Computed values

When P4/nmm LaOF(001) on R-3m MgCN2(01-12) is calculated with r2SCAN+rVV10 with HSE06 band edges, the barrier height for holes going from LaOF to MgCN₂ is -0.85 eV and the barrier height for electrons going from MgCN₂ to LaOF is 0.52 eV.
We ran r2SCAN+rVV10 with HSE06 band edges on hexagonal MoS₂ (0001) covered by tetragonal Cu₂CdGeTe₄ (103) and found that its barrier height for holes going from Cu₂CdGeTe₄ to MoS₂ is 0.89 eV and its barrier height for electrons going from MoS₂ to Cu₂CdGeTe₄ is -0.03 eV.
We ran r2SCAN+rVV10 with HSE06 band edges on tetragonal MgF₂ (110) covered by orthorhombic RuSb₂ (010) and found that its barrier height for holes going from RuSb₂ to MgF₂ is 6.23 eV and its barrier height for electrons going from MgF₂ to RuSb₂ is -2.88 eV.
When trigonal Ge₃N₄ (10-10) covered by orthorhombic LaScO₃ (001) is calculated with r2SCAN+rVV10 with HSE06 band edges, the barrier height for holes going from LaScO₃ to Ge₃N₄ is -1.76 eV and the barrier height for electrons going from Ge₃N₄ to LaScO₃ is 0.257 eV.